DFT results

mBEEF predicts that Ru4RhAl5 in P4/mmm has an electronic DOS in a window of about ±0.2 eV centered on the Fermi energy of 0.640 states/eV per atom.

r2SCAN gives rhombohedral Mg4Hf3Zr9C3N13 in R3m a magnetic moment per atom of 0.00 μB/atom.

r2SCAN predicts that a neutral W monovacancy (VW) in MoPt2-type WPt2 (W-rich) has an energy of formation with atoms fixed at their unrelaxed positions of 2.23 eV and a Δμ_tot of 0.0 μ_B.

r2SCAN predicts that a (-1 1 2) slab of triclinic NaLuP2S6 in P-1 (terminated by S (out of 3 S), with S, 2 S (out of 3 S) and S beneath) has an E − E_VBM of occupied surface states of 0.10 eV and an isotropic surface stress f (tensile positive) of 0.0 N/m.

r2SCAN predicts that zircon-type terbium arsenate has an rms thermal displacement of Tb atoms parallel to c at 298 K of 0.057 Å, a r.m.s. amplitude of thermal vibration of Tb transverse to the c-axis at T = 298 K of 0.068 Å, an rms thermal displacement of As atoms parallel to c at 298 K of 0.053 Å, a r.m.s. amplitude of thermal vibration of As transverse to the c-axis at T = 298 K of 0.067 Å, an rms thermal displacement of O atoms parallel to c at 298 K of 0.076 Å and a r.m.s. amplitude of thermal vibration of O transverse to the c-axis at T = 298 K of 0.097 Å.

r2SCAN gives Hf2NbC2N in P-3m1 (no spin) a volume per atom of 11.8 Å³ per atom.

r2SCAN+rVV10 gives the Mössbauer signal from 121Sb nuclei in monoclinic IrSbBr6 in C2 an antimony isomer shift referenced to InSb of -9.75 mm/s, an eQV_zz(Sb) of -2.35 mm/s, a Vzz at the Sb nucleus of 5.37 ×10²¹ V/m² and a ηQ(Sb) of 0.10.

r2SCAN gives orthorhombic BaAu2Si2 in Fddd a small-sphere absorption in water over the 400–700 nm range of 17 μm²/μm³ and a small-sphere absorption in water over the 700–1350 nm range of 6.5 μm²/μm³.

r2SCAN gives triclinic Cu4P3Se4 in P-1 a Bader partial charge averaged over Cu sites of 0.37 e, a Bader partial charge averaged over P sites of 0.11 e and a Bader partial charge averaged over Se sites of -0.46 e.

HSEsol predicts that orthorhombic KTlBiF6 in Pmmm has a magnetic moment per atom of 0.00 μB/atom.

r2SCAN predicts that Ba2PtZn in Amm2 has a shear modulus of 11 GPa and an elastic modulus (E) of 29 GPa.

r2SCAN gives La3Ir2 in R-3 a N_5d(EF) of La in states/(eV·La atom) of 0.84, a N_4f(EF) of La in states/(eV·La atom) of 0.087 and a N_5d(EF) of Ir in states/(eV·Ir atom) of 0.24.

r2SCAN gives Mg dissolved in Cu a concentration derivative of the stacking fault energy of -2.79 mJ/m² per at.%, a stacking fault energy of the pure metal of 51.1 mJ/m² and a solute relaxation volume of 5.38 Å3.

r2SCAN predicts that rhombohedral La5Y3Sb8 in R-3m has a ΔHf of -1.48 eV atom⁻¹.

HSE06 with spin–orbit coupling gives AlP0.6875Sb0.3125/GaAs0.75P0.25 on GaAs(001) a conduction band lineup (GaAs0.75P0.25 measured from AlP0.6875Sb0.3125) of 0.180 eV, a valence band lineup (AlP0.6875Sb0.3125 measured from GaAs0.75P0.25) of -0.098 eV, a calculated bandgap of AlP0.6875Sb0.3125 of 1.424 eV and a calculated bandgap of GaAs0.75P0.25 of 1.506 eV.

r2SCAN with HSE06 band edges gives yttrium dicarbide/6H-SiC(0001) (remark: this method failed its lab check) a Schottky barrier Φn of 0.83 eV and a Schottky barrier Φp of 2.07 eV.

LDA gives hexagonal MnIrP in P-62m a calculated bandgap energy of 0.00 eV.

r2SCAN predicts that BaLu2S4 in Pnma (at 600 K) has a lattice thermal conductivity (κl) along [100] of 1.5 W m-1 K-1, a lattice thermal conductivity along [010] of 2.6 W m-1 K-1 and a κ_lat (c axis) of 1.5 W m-1 K-1.

r2SCAN with spin–orbit coupling predicts that p-type conduction in orthorhombic SrAlB3O7 in Cmme has a Seebeck coefficient at 600 K and a carrier concentration of 1e+18 cm⁻³ of 778 uV/K, a Seebeck coefficient at 600 K and a carrier concentration of 1e+19 cm⁻³ of 580 uV/K, a Seebeck coefficient at 600 K and a carrier concentration of 1e+20 cm⁻³ of 383 uV/K and a Seebeck coefficient at 600 K and a carrier concentration of 1e+21 cm⁻³ of 199 uV/K.

HSE06 predicts that Ru at the Zr position (RuZr) in tetragonal zirconia (remark: further charges may be stable) has a PL FWHM (300 K, electron capture, initial charge 0) of 0.75 eV.

r2SCAN+U gives thortveitite-type manganese pyrophosphate an elongation of the equilibrium crystal shape of 1.303, a Wulff shape flatness of 1.26, a largest {hkl} Wulff area fraction of 66 %, a weighted surface energy of the Wulff shape of 0.62 J m-2, a formation energy at a particle size of 5 nm of -2.396 eV atom⁻¹ and a Wulff crystal sphericity of 0.85.

r2SCAN predicts that orthorhombic Hf3MoSi2 in Cmmm (remark: without LO-TO splitting) has a highest phonon wavenumber at q = 0 (without LO–TO splitting) of 335 cm⁻¹.

r2SCAN with HSE06 band edges gives an O monovacancy (VO) in monoclinic ordered Mg0.125Zn0.875O in Cm (site 2a at 0.28 0 0.67, in the growth that favours it most) (remark: further charges may be stable) a formation energy (EF = Eg/2) of 0.33 eV.

r2SCAN predicts that Ca2Au5Ge2 in P4/mmm has a bare intraband plasma frequency ħω_p of 5.61 eV, a lowest principal unscreened plasma frequency of 5.48 eV, a lowest plasmon energy of 11.99 eV, a −ε1/ε2 at 633 nm of 0.44, an αs (opaque sample) of 33 % and a daylight transmission at 10 nm thickness of 27 %.